First-principles data

Task: estimate the r2SCAN result for TiSnGeO6 (P-31c).
Answer: root mean square atomic displacement (O, ∥ c, 298 K) 0.068 Å and rms displacement of O perpendicular to c at 298 K 0.065 Å

Q: What does r2SCAN give for Al2 Ca1 Ge2 O8 (P-3, No. 147)?
A: The root mean square atomic displacement (Ca, ∥ c, 298 K) is 0.084 Å, the rms displacement of Ca perpendicular to c at 298 K is 0.087 Å, the root mean square atomic displacement (Al, ∥ c, 298 K) is 0.079 Å, the rms displacement of Al perpendicular to c at 298 K is 0.073 Å, the root mean square atomic displacement (Ge, ∥ c, 298 K) is 0.076 Å and the rms displacement of Ge perpendicular to c at 298 K is 0.071 Å.

Q: What does r2SCAN give for Ce1 Li2 N2 (P-3m1, No. 164)?
A: The root mean square atomic displacement (Li, ∥ c, 298 K) is 0.096 Å, the rms displacement of Li perpendicular to c at 298 K is 0.128 Å, the root mean square atomic displacement (Ce, ∥ c, 298 K) is 0.079 Å, the rms displacement of Ce perpendicular to c at 298 K is 0.057 Å, the root mean square atomic displacement (N, ∥ c, 298 K) is 0.077 Å and the rms displacement of N perpendicular to c at 298 K is 0.085 Å.

Q: What does r2SCAN give for B11 TiAu (P4/nmm, No. 129)?
A: The root mean square atomic displacement (Ti, ∥ c, 298 K) is 0.069 Å, the rms displacement of Ti perpendicular to c at 298 K is 0.071 Å, the root mean square atomic displacement (Au, ∥ c, 298 K) is 0.072 Å and the rms displacement of Au perpendicular to c at 298 K is 0.079 Å.

Task: estimate the r2SCAN result for SrTi4(AsO4)6 (R-3).
Answer: root mean square atomic displacement (Sr, ∥ c, 298 K) 0.069 Å, rms displacement of Sr perpendicular to c at 298 K 0.202 Å, root mean square atomic displacement (Ti, ∥ c, 298 K) 0.070 Å, rms displacement of Ti perpendicular to c at 298 K 0.078 Å, root mean square atomic displacement (As, ∥ c, 298 K) 0.079 Å and rms displacement of As perpendicular to c at 298 K 0.075 Å

Q: What does r2SCAN give for PbPdF4 (I4/mcm)?
A: The root mean square atomic displacement (Pb, ∥ c, 298 K) is 0.110 Å, the rms displacement of Pb perpendicular to c at 298 K is 0.101 Å, the root mean square atomic displacement (Pd, ∥ c, 298 K) is 0.091 Å, the rms displacement of Pd perpendicular to c at 298 K is 0.100 Å, the root mean square atomic displacement (F, ∥ c, 298 K) is 0.132 Å and the rms displacement of F perpendicular to c at 298 K is 0.138 Å.

Task: estimate the r2SCAN+rVV10 result for Sr3SiO (Pnma).
Answer: √⟨u_a²⟩ of Sr at 298 K 0.113 Å, b-axis RMS displacement of Sr at 298 K 0.109 Å, root mean square atomic displacement (Sr, ∥ c, 298 K) 0.109 Å, √⟨u_a²⟩ of Si at 298 K 0.111 Å, b-axis RMS displacement of Si at 298 K 0.107 Å and root mean square atomic displacement (Si, ∥ c, 298 K) 0.107 Å

Task: estimate the r2SCAN+U result for Lu2Co(SO4)2(TeO3)2 (P-1).
Answer: √⟨u_a²⟩ of Lu at 298 K 0.081 Å, b-axis RMS displacement of Lu at 298 K 0.087 Å, root mean square atomic displacement (Lu, ∥ c, 298 K) 0.088 Å, √⟨u_a²⟩ of Co at 298 K 0.080 Å, b-axis RMS displacement of Co at 298 K 0.096 Å and root mean square atomic displacement (Co, ∥ c, 298 K) 0.092 Å

Q: What does r2SCAN give for double perovskite NaLa2TaO6?
A: The √⟨u_a²⟩ of Ta at 298 K is 0.065 Å, the b-axis RMS displacement of Ta at 298 K is 0.065 Å, the root mean square atomic displacement (Ta, ∥ c, 298 K) is 0.066 Å, the √⟨u_a²⟩ of O at 298 K is 0.093 Å, the b-axis RMS displacement of O at 298 K is 0.091 Å and the root mean square atomic displacement (O, ∥ c, 298 K) is 0.097 Å.

Q: What does r2SCAN give for CeOsSi (P4/nmm)?
A: The root mean square atomic displacement (Ce, ∥ c, 298 K) is 0.080 Å, the rms displacement of Ce perpendicular to c at 298 K is 0.081 Å, the root mean square atomic displacement (Os, ∥ c, 298 K) is 0.087 Å, the rms displacement of Os perpendicular to c at 298 K is 0.057 Å, the root mean square atomic displacement (Si, ∥ c, 298 K) is 0.086 Å and the rms displacement of Si perpendicular to c at 298 K is 0.072 Å.

Task: estimate the r2SCAN result for H6 Li2 O6 Sn1 (P2_1/c, No. 14).
Answer: √⟨u_a²⟩ of Li at 298 K 0.111 Å, b-axis RMS displacement of Li at 298 K 0.138 Å, root mean square atomic displacement (Li, ∥ c, 298 K) 0.116 Å, √⟨u_a²⟩ of Sn at 298 K 0.078 Å, b-axis RMS displacement of Sn at 298 K 0.087 Å and root mean square atomic displacement (Sn, ∥ c, 298 K) 0.083 Å

Q: What does r2SCAN give for Ca1 N1 O2 Ta1 (Pmc2_1, No. 26)?
A: The √⟨u_a²⟩ of O at 298 K is 0.077 Å, the b-axis RMS displacement of O at 298 K is 0.078 Å, the root mean square atomic displacement (O, ∥ c, 298 K) is 0.088 Å, the √⟨u_a²⟩ of N at 298 K is 0.088 Å, the b-axis RMS displacement of N at 298 K is 0.071 Å and the root mean square atomic displacement (N, ∥ c, 298 K) is 0.066 Å.